Computed values

Task: estimate the DFT (LDA) result for Sn2AsBr in Amm2.
Answer: volume of the unit cell 208.1 Å³, number of atoms in the cell 8 and volume per atom 26.01 Å³

Q: What does rev-vdW-DF2 give for SbSeI in P3m1?
A: The conventional cell volume (Z = 1) is 98.05 Å³.

Q: What does PET-OMat-S (machine-learned potential) give for monoclinic TaTiNbW₄Cr in Cm, #8?
A: The cell volume V (Z = 2) is 257.7 Å³.

Q: What does DFT-r2SCAN give for ZnMnO3 in R-3?
A: The cell volume (hexagonal axes, Z = 6) is 291.6 Å³.

Q: What does DFT-PBEsol give for Pd8Sn3 in C2/m?
A: The unit-cell volume (Z = 2) is 349.9 Å³ and the volume per atom is 15.90 Å³.

Q: What does DFT-r2SCAN give for monoclinic ScTaIr₂ in Pm, #6?
A: The unit cell volume is 65.73 Å³, the number of formula units Z is 1 and the volume per atom is 16.43 Å³.

Q: What does r2SCAN+rVV10 give for trigonal Li₄Mg₂Bi₂Se in P-3m1, #164?
A: The volume of the conventional unit cell (9 atoms) is 210.2 Å³ and the volume per atom is 23.35 Å³.

Q: What does PET-OMat-S (machine-learned potential) give for rhombohedral Sc₆MnZnN₂ in R32, #155?
A: The unit cell volume (hexagonal axes) is 504.3 Å³, the number of formula units Z is 3 and the volume per atom is 16.81 Å³.

Task: estimate the PET-MAD-S 1.6 (machine-learned potential) result for hexagonal SiSn in P6₃mc, #186.
Answer: volume of the conventional unit cell 109.6 Å³ and number of formula units Z 2

Q: What does DFT-r2SCAN give for rhombohedral Nb₂AuAl₃ in R-3m, #166?
A: The unit cell volume (hexagonal axes) is 288.5 Å³ and the number of formula units Z is 3.

Task: estimate the PET-OMAD-S (machine-learned potential) result for zincblende cadmium sulfide in F-43m, #216.
Answer: cell volume V (8 atoms) 197.9 Å³

Task: estimate the PBE+D3(BJ) result for MgI2O6 in P3.
Answer: volume of the conventional unit cell (Z = 1) 126.9 Å³ and volume per atom 14.10 Å³

Task: estimate the DFT-r2SCAN result for orthorhombic Ba₃ZrTi₂O₉ in Cmm2, #35.
Answer: volume of the unit cell 409.5 Å³ and number of formula units Z 2

Q: What does DFT (LDA) give for YSc2InN4 in Pmmm?
A: The volume of the conventional unit cell (Z = 1) is 96.67 Å³.

Q: What does DFT-r2SCAN give for Ge3N4 in P31c?
A: The conventional cell volume (Z = 4) is 347.1 Å³ and the volume per atom is 12.40 Å³.

Task: estimate the DFT-r2SCAN result for orthorhombic RaBaPb₂O₆ in Imm2, #44.
Answer: cell volume V 321.4 Å³, number of formula units Z 2 and volume per atom 16.07 Å³

Task: estimate the DFT-r2SCAN result for CrNiRuAl in F-43m.
Answer: cell volume V 201.6 Å³ and number of atoms in the cell 16

Task: estimate the DFT-HSE06 result for orthorhombic BaPtTe in Cmcm, #63.
Answer: conventional cell volume 347.1 Å³ and number of formula units Z 4

Task: estimate the EAM (force field) result for cubic W₂Ni in Fm-3m, #225.
Answer: cell volume V (12 atoms) 202.8 Å³ and volume per atom 16.90 Å³

Q: What does r2SCAN+rVV10 give for tetragonal La₅Sn₃O in I4/mcm, #140?
A: The unit cell volume is 1092 Å³ and the number of formula units Z is 4.

Task: estimate the DFT-HSE06 result for trigonal SrV₂PdS₈ in P-3, #147.
Answer: unit cell volume 259.5 Å³ and number of atoms in the cell 12

Q: What does PET-OMAD-S (machine-learned potential) give for tetragonal MgAu₆Zn in P4/mmm, #123?
A: The unit cell volume is 131.6 Å³ and the number of formula units Z is 1.

Task: estimate the DFT-PBEsol result for rhombohedral Ni₄GeSi₃ in R3, #146.
Answer: unit cell volume (hexagonal axes, 24 atoms) 277.0 Å³

Task: estimate the DFT-r2SCAN result for HfMn2Ga5 in I4/mmm.
Answer: unit cell volume (16 atoms) 244.3 Å³

Q: What does DFT-r2SCAN give for monoclinic GeSb₇ in Pm, #6?
A: The cell volume (8 atoms) is 245.2 Å³.

Task: estimate the r2SCAN+rVV10 result for SrAgSF in P4bm.
Answer: unit-cell volume (Z = 4) 297.9 Å³

Task: estimate the rev-vdW-DF2 result for ZrBr4 in P2/c.
Answer: unit cell volume (Z = 2) 324.3 Å³ and volume per atom 32.43 Å³

Q: What does DFT-PBE give for orthorhombic MnFe₂Au in Pmm2, #25 (remark: not the ground state)?
A: The cell volume V is 55.71 Å³ and the number of formula units Z is 1.

Q: What does rev-vdW-DF2 give for ZnIn2Te4 in I-4?
A: The unit cell volume (Z = 2) is 472.6 Å³.

Q: What does rev-vdW-DF2 give for trigonal CdGeSb₂Te₅ in P3m1, #156?
A: The cell volume V is 273.2 Å³ and the number of formula units Z is 1.

Q: What does DFT-PBEsol give for Mg5STe4 in I-4m2?
A: The volume of the conventional unit cell is 616.4 Å³, the number of formula units Z is 2 and the volume per atom is 30.82 Å³.

Task: estimate the r2SCAN+U result for CoV2O6 in C2.
Answer: conventional cell volume (18 atoms) 297.7 Å³